Computed values

We ran r2SCAN on substitutional fluorine on the oxygen site (FO) in non-crystalline SiO (atomic ratio Si:O = 33.3:66.7) (average over sites, Fermi level at the valence band maximum, referenced to the F2 and O2 molecules) (remark: the same calculation in HSE06 failed its lab check; a learned potential made the glass) and found that its ΔHf of the defect, charge state +1 is -1.48 eV, its ΔHf of the defect, charge state 0 is 2.32 eV and its ΔHf of the defect, charge state -1 is 6.58 eV. When HfTiCo2Pd2In2 (space group P4/nmm) (2 + 2 superlattice) is calculated with r2SCAN, the net spin moment is 0.27 μB per atom. When Sc3TiN4 (space group Cmmm) is calculated with r2SCAN (remark: 100% if the elements aren't told apart), the Wulff area fraction of the main facet family is 68 %. We ran rev-vdW-DF2 on rhombohedral SnZn4Se4Te (space group R3m, #160) and found that its density of electronic states g(E) within roughly 0.2 eV on either side of the Fermi level is 0.138 states/eV per atom.